Bi2RhTi4 (#140)
functional: DFT (r2SCAN)
Bader volume averaged over Ti sites: 12.7 Å^3
Bader volume averaged over Rh sites: 21.7 Å^3
Bader volume averaged over Bi sites: 34.9 Å^3

In5IrSm3 (#189)
functional: DFT (r2SCAN)
V/N: 25.4 Å3/atom

La13Nd6O28 (P-3m1)
functional: DFT (r2SCAN)
percentage area of the main crystallographic form in the equilibrium habit: 54 %

AlFeMn2 (#25)
functional: DFT (r2SCAN)
E_form: -0.14 eV atom⁻¹

AsCoZr2 (#11)
functional: DFT (r2SCAN)
number of electrons in occupied 4p states per As atom: 3.8
arsenic 4p band centre (filled states only, Fermi level at zero): -4.08 eV

LaOs2 on CdTe(001)
functional: DFT (r2SCAN)
interfacial energy γ: -0.74 J/m2

film of tetragonal ZrSiS (001) on cubic ScPdSb (110)
functional: r2SCAN+rVV10
remark: this method failed a lab check: work of separation
interface separation energy: 0.98 J/m2

Al2In2PAsSb2 (Fmm2)
functional: hybrid DFT (HSE06)
calculated E_g^dir: 0.873 eV

Ba2S4Ti (#62), holes
functional: r2SCAN + SOC
absolute Seebeck coefficient S(T = 300 K) at doping level N = 1e+18 cm⁻³: 556 μV/K
absolute Seebeck coefficient S(T = 300 K) at doping level N = 1e+19 cm⁻³: 361 μV/K
absolute Seebeck coefficient S(T = 300 K) at doping level N = 1e+20 cm⁻³: 195 μV/K
absolute Seebeck coefficient S(T = 300 K) at doping level N = 1e+21 cm⁻³: 95 μV/K

Au2Ga2S3Se (C2)
functional: GAM
minimum optical phonon frequency ω_min at the Γ point (imaginary modes negative): 44.94 cm-1

AlAs3Ca3 (#64)
functional: G0W0 from r2SCAN (with r2SCAN's spin-orbit coupling added)
calculated E_g^dir (G0W0+SOC): 2.03 eV
smallest vertical gap minus band gap by single-shot GW including spin-orbit effects: 0.00 eV

Sb6Se2Te7 (#8)
functional: SevenNet-0+D3(BJ) (machine-learned potential)
E_form: -0.19 eV atom⁻¹